Simulation summary

crystal	symmetry	method	remark	result
CuMoO3	P21/m, no. 11	r2SCAN meta-GGA	-	volume of the conventional unit cell 1068 Å³; number of atoms in the cell 80
L12 CrCo3	-	GGA-PBEsol	doubtful	volume of the conventional unit cell (4 atoms) 40.91 Å³
RbCdLaF6	P312, no. 149	r2SCAN meta-GGA	-	volume of the conventional unit cell 190.0 Å³; number of formula units Z 1; volume per atom 21.11 Å³
CrSb3Se6S2	C2/m	r2SCAN+rVV10	-	volume of the conventional unit cell 591.9 Å³; number of formula units Z 2
Cu2InSn2	P4/nmm, no. 129	r2SCAN meta-GGA	-	volume of the conventional unit cell 209.1 Å³; number of atoms in the cell 10
InGa5NPSb4	Pmm2, no. 25	MACE-MPA-0 (machine-learned potential)	-	volume of the conventional unit cell 303.4 Å³; number of atoms in the cell 12
Mg3Cu4P4	Immm, no. 71	r2SCAN meta-GGA	-	volume of the conventional unit cell (Z = 2) 320.3 Å³
BaPtCd	Cmcm	PET-MAD-S 1.6 (machine-learned potential)	-	volume of the conventional unit cell (12 atoms) 341.8 Å³
KCuMoS4	I-4, no. 82	r2SCAN+rVV10	-	volume of the conventional unit cell (14 atoms) 333.8 Å³
ScTiW2	Fm-3m	r2SCAN meta-GGA	-	volume of the conventional unit cell (Z = 4) 270.2 Å³
Cd2Be2STe3	P3m1, no. 156	SCAN	-	volume of the conventional unit cell 209.8 Å³; number of formula units Z 1
Mg2Hg5Te7	R3m	GGA-PBEsol	-	volume of the conventional unit cell (hexagonal axes) 1436 Å³; number of formula units Z 3
LuWO4	Cmmm, no. 65	TM	-	volume of the conventional unit cell 152.2 Å³; number of formula units Z 2
Cu2CrS4	I-42m, no. 121	r2SCAN+rVV10	-	volume of the conventional unit cell (14 atoms) 270.7 Å³; volume per atom 19.33 Å³
SrZnO2	P3121	AM05	-	volume of the conventional unit cell 182.5 Å³; number of atoms in the cell 12; volume per atom 15.21 Å³
SrZn2N2	P2/m	GGA-PBEsol	-	volume of the conventional unit cell (5 atoms) 72.51 Å³